crystal & space group & case & functional & RMS displacement of Sb along one axis at 298 K (r2SCAN+rVV10) [angstrom] \\
\hline
monoclinic RuRhSb$_2$ & P2$_1$/m & element: Sb & r2SCAN+rVV10, harmonic & 0.064 \\